First-principles data

Calculations on rhombohedral AuSb3Te4Y8 (R-3m, No. 166) with r2SCAN+rVV10 yield a density of states at the Fermi level of 0.41 per eV per atom.
With HSE06 + spin-orbit coupling, we obtain for electrons in BaPbO3 (Imma) a Seebeck coefficient at 600 K and a carrier concentration of 1e+18 cm⁻³ of -298 μV/K, a Seebeck coefficient at 600 K and a carrier concentration of 1e+19 cm⁻³ of -245 μV/K and a Seebeck coefficient at 600 K and a carrier concentration of 1e+20 cm⁻³ of -88 μV/K.
With r²SCAN, we obtain for rhombohedral Mg2Pt3Sn2 (R3m, No. 160) a plasma frequency ωp of 5.24 eV, a vF,rms of 7.31 ×10⁵ m/s, an interconnect figure of merit ρλ of 14.4 ×10⁻¹⁶ Ω m², a minimum unscreened plasma frequency of 4.69 eV, a max. plasma freq. of 5.50 eV and a product of bulk resistivity and mean free path (ρ0λ) along the optimal axis of 13.7 ×10⁻¹⁶ Ω m².
With r2SCAN+U, we obtain for LiNpMo2O8 (C2) a nearest-neighbour Mo–O distance of 1.77 Å, a nearest-neighbour Li–O distance of 2.04 Å and a nearest-neighbour Np–O distance of 2.42 Å.